First-principles data

1. orthorhombic Cu$_{2}$GeSe$_{2}$Te(100) slab [Imm2], 6.1 Å thick: HSE06 (remark: doubtful: this k-mesh is coarse for a metal) work function Φ 5.6 eV
2. rhombohedral Ca$_{2}$Pd$_{3}$In(01$\bar{1}$2) slab [R$\bar{3}$m], terminated by PdIn over Ca: r2SCAN work function Φ 3.8 eV
3. Cu2P [Fm-3m], (110) surface: r2SCAN work function Φ 4.7 eV
4. Cu3Au-type Ni$_{3}$In(110) slab, terminated by 2 Ni over NiIn: r2SCAN work function Φ 4.3 eV
5. r-TiAl$_{2}$(118) slab: r2SCAN work function Φ 4.3 eV
6. tetragonal Y$_{4}$IrAg$_{3}$(110) slab [P4/mmm], 4.9 Å thick: r²SCAN+rVV10 work function Φ 3.2 eV
7. hexagonal Nb$_{2}$Fe$_{3}$Al(11$\bar{2}$0) slab [P6$_{3}$/mmc]: r2SCAN work function Φ 4.2 eV
8. tetragonal Al$_{12}$Pb(110) slab [I4/mmm]: r2SCAN work function Φ 4.0 eV
9. orthorhombic Y$_{3}$In$_{5}$(110) slab [Cmcm], terminated by In over Y: r2SCAN work function Φ 4.0 eV
10. cubic TiW(110) slab [Fd$\bar{3}$m], terminated by TiW over TiW: r2SCAN work function Φ 4.5 eV
11. monoclinic La$_{3}$RuSi$_{3}$(001) slab [C2/m], terminated by LaSi over LaSi: r2SCAN work function Φ 2.5 eV
12. SmPt2Cu3 intermetallic [P6/mmm, No. 191], (11-20) surface plane: r2SCAN work function Φ 4.1 eV